Simulation summary

Within r²SCAN+rVV10, Ba₃P in P6₃/mcm, #193 (remark: the magnetic order is undecided) is found to have a net magnetic moment of 0.71 μB per formula unit. Within r²SCAN+U+rVV10, O1-cobalt dioxide in P3̄m1, #164 is found to have a net magnetic moment of 0.00 μB per formula unit. Within r2SCAN, Sc₅O₇ in P1̄, #2 is found to have a total spin moment of 0.00 μB/formula unit. PdAg2Se in Cmcm was studied in r²SCAN+rVV10, where its total magnetic moment equals 0.00 μB per formula unit. Within PBEsol, NaGdRuH₆ in F4̄3m, #216 (remark: another spin order may be lower) is found to have a total spin moment of 7.00 μB per formula unit. Within HSE06, vanadium ditelluride in P6̄m2, #187 (remark: other calculations of this phase find no net moment) is found to have a net magnetic moment of 1.00 μB/formula unit. BFO in R3m, #160 was studied in vdW-DF-C09 (remark: other calculations of this phase find no net moment), where its total magnetic moment equals 3.21 μB per formula unit. Within r²SCAN+rVV10, Mn₂P₂S₃Se₃ in R3, #146 is found to have a magnetic moment per formula unit of 0.00 μB. Within r2SCAN, CrSnSbO₆ in P4₂nm, #102 is found to have a net moment per formula unit of 0.00 μB. angelellite (Fe₄As₂O₁₁) was studied in PBEsol (remark: not the ground state), where its total spin moment per formula unit equals 17.81 μB. Within r2SCAN, PbTi₃O₇ in C2/c, #15 is found to have a total magnetic moment of 0.00 μB per formula unit. Within r²SCAN+rVV10, CsAgCdTe₂ in P2₁/c, #14 is found to have a total spin moment of 0.00 μB per formula unit.